[PBEsol+D3] CaMgAu2Al (I-4m2): cell volume V = 204.1 Å³, number of atoms in the cell = 10
[r2SCAN] SrCu2Cd(CN)4 (Pm): cell volume V (12 atoms) = 212.0 Å³
[r2SCAN] Li2CdSnS4 (Pmn21): cell volume V = 365.3 Å³, number of atoms in the cell = 16
[PET-MAD-S 1.6 (machine-learned potential)] Zr6RuAlC4 (P-6m2): cell volume V (12 atoms) = 184.8 Å³, volume per atom = 15.40 Å³
[HSE06] YbPd3B (Pm-3m): cell volume V = 78.91 Å³, number of atoms in the cell = 5
[PET-OMAD-S (machine-learned potential)] Se (Pm-3m): cell volume V = 21.59 Å³, number of atoms in the cell = 1
[PBEsol] LaRu4P12 (Im-3): cell volume V = 517.6 Å³, number of atoms in the cell = 34
[PBEsol] BaCaZrTiO6 (F-43m): cell volume V = 522.0 Å³, number of formula units Z = 4
[r2SCAN] Sc3Co4Hg (R-3m): cell volume V (hexagonal axes) = 354.8 Å³, number of formula units Z = 3, volume per atom = 14.78 Å³
[MACE-MPA-0 (machine-learned potential)] PtCu2Al (Fm-3m): cell volume V = 216.5 Å³, number of atoms in the cell = 16
[r2SCAN] BaPbAl4O8 (Pm): cell volume V = 405.4 Å³, number of atoms in the cell = 28
[PET-OMat-S (machine-learned potential)] Fe4Ni (Fmmm): cell volume V (20 atoms) = 228.3 Å³, volume per atom = 11.42 Å³
[PET-MAD-S 1.6 (machine-learned potential)] Li2CdSnS3Se (Cm): cell volume V (16 atoms) = 375.8 Å³
[PET-OMAD-S (machine-learned potential)] BaAgAl2 (C2/m): cell volume V (8 atoms) = 206.1 Å³
[r2SCAN] Ag4Ga (Fdd2): cell volume V (Z = 8) = 685.2 Å³
[PBE+D3(BJ)] NaSb (F-43m): cell volume V (8 atoms) = 321.7 Å³